PbTaTi2 (P4/mmm, no. 123)
functional: PBEsol+DMFT
electronic specific heat coefficient: 6.944 mJ/(mol K²)

Sc2Cs3Cl9 (R-3c, no. 167)
functional: r2SCAN+rVV10
heat capacity at constant volume (50 K): 148 J/(mol K)
heat capacity at constant volume (100 K): 244 J/(mol K)
heat capacity at constant volume (200 K): 311 J/(mol K)
heat capacity at constant volume (298 K): 330 J/(mol K)
heat capacity at constant volume (600 K): 344 J/(mol K)
heat capacity at constant volume (1000 K): 347 J/(mol K)

Ga2ZnV (I-4m2, no. 119), +1.2% uniaxial strain along [001]
functional: PBEsol+DMFT
electronic specific heat coefficient: 6.224 mJ/(mol K²)

BiAgPd5 (P4/mmm, no. 123)
functional: r²SCAN
E_hull: 62 meV per atom
cohesive energy (E_coh): 3.78 eV/atom
density of states at the Fermi level: 0.55 per eV per atom
band value of the electronic specific heat coefficient: 9.03 mJ/(mol K²)
density: 11.44 g cm⁻³
formation energy E_f calculated with spin–orbit coupling (SOC): -0.092 eV/atom

RhPt (Pmmn, no. 59)
functional: GGA-PBEsol
wavenumber of the lowest-lying optical phonon at the Brillouin zone centre (negative if imaginary): 99.08 cm⁻¹
linear CTE α_avg (300 K): 7.879 ppm/K
overall Grueneisen parameter (T = 300 K): 2.390
C_p(300 K): 50.62 J/(mol K)
entropy at 298.15 K: 71.16 J/(mol K)

SrP2S6 (C2/c, no. 15)
functional: r2SCAN+rVV10
entropy of lattice vibrations at 50 K: 36.0 J/(mol K)
entropy of lattice vibrations at 100 K: 92.7 J/(mol K)
entropy of lattice vibrations at 200 K: 189.0 J/(mol K)
entropy of lattice vibrations at 298 K: 260.1 J/(mol K)
entropy of lattice vibrations at 600 K: 403.2 J/(mol K)
entropy of lattice vibrations at 1000 K: 514.8 J/(mol K)

benitoite-type TlGe3TaO9
functional: r²SCAN
entropy of lattice vibrations at 50 K: 50 J/(mol K)
entropy of lattice vibrations at 100 K: 116 J/(mol K)
entropy of lattice vibrations at 200 K: 234 J/(mol K)
entropy of lattice vibrations at 298 K: 326 J/(mol K)
entropy of lattice vibrations at 600 K: 529 J/(mol K)
entropy of lattice vibrations at 1000 K: 697 J/(mol K)

FeMnV4 (C2/m, no. 12)
functional: r²SCAN
E_hull: 14 meV per atom
cohesive energy (E_coh): 4.55 eV/atom
density of states at the Fermi level: 0.59 per eV per atom
band value of the electronic specific heat coefficient: 8.28 mJ/(mol K²)
density: 6.80 g cm⁻³

SmCoIn5 (P4/mmm)
functional: r²SCAN
E_hull: 1 meV per atom
density of states at the Fermi level: 0.31 per eV per atom
band value of the electronic specific heat coefficient: 5.18 mJ/(mol K²)
density: 8.32 g cm⁻³

TiWNi6 (P-6m2)
functional: r²SCAN
E_hull: 23 meV per atom
cohesive energy (E_coh): 5.32 eV/atom
density of states at the Fermi level: 0.40 per eV per atom
band value of the electronic specific heat coefficient: 7.52 mJ/(mol K²)
density: 10.54 g cm⁻³
formation energy E_f calculated with spin–orbit coupling (SOC): -0.242 eV/atom

IrCoLa (C2/m, no. 12)
functional: r²SCAN
E_hull: 109 meV per atom
cohesive energy (E_coh): 5.68 eV/atom
density of states at the Fermi level: 0.47 per eV per atom
band value of the electronic specific heat coefficient: 3.36 mJ/(mol K²)
density: 11.92 g cm⁻³
formation energy E_f calculated with spin–orbit coupling (SOC): -0.416 eV/atom

stannite ZnCu2SiTe4
functional: r2SCAN+rVV10
equilibrium volume at 300 K: 26.43 Å³ per atom
ρ(300 K): 5.74 g cm⁻³
static bulk modulus B_0: 60 GPa
inverse compressibility at 0 K: 59 GPa
inverse compressibility at 300 K: 57 GPa
isobaric heat capacity at 300 K: 190.4 J/(mol K)
measured: density = 5.77 g/cm³ (stannite, 300 K, X-ray)

RhSrGe (P4/nmm, no. 129)
functional: r2SCAN+rVV10
E_hull: 0.0 meV per atom
cohesive energy (E_coh): 4.69 eV/atom
density of states at the Fermi level: 0.46 per eV per atom
band value of the electronic specific heat coefficient: 3.27 mJ/(mol K²)
density: 5.93 g cm⁻³

GaCuTa4C2 (P-6m2, no. 187)
functional: r²SCAN
E_hull: 114 meV per atom
cohesive energy (E_coh): 7.17 eV/atom
density of states at the Fermi level: 0.40 per eV per atom
band value of the electronic specific heat coefficient: 7.60 mJ/(mol K²)
density: 13.12 g cm⁻³
formation energy E_f calculated with spin–orbit coupling (SOC): -0.450 eV/atom

YPd9Sn2 (P4/mmm)
functional: r²SCAN
E_hull: 3 meV per atom
cohesive energy (E_coh): 4.59 eV/atom
density of states at the Fermi level: 0.16 per eV per atom
band value of the electronic specific heat coefficient: 4.7 mJ/(mol K²)
density: 10.83 g cm⁻³
formation energy E_f calculated with spin–orbit coupling (SOC): -0.619 eV/atom

BiInAu2 (R-3m, no. 166)
functional: r²SCAN
E_hull: 70 meV per atom
cohesive energy (E_coh): 2.97 eV/atom
density of states at the Fermi level: 0.43 per eV per atom
band value of the electronic specific heat coefficient: 4.08 mJ/(mol K²)
density: 12.42 g cm⁻³
formation energy E_f calculated with spin–orbit coupling (SOC): -0.061 eV/atom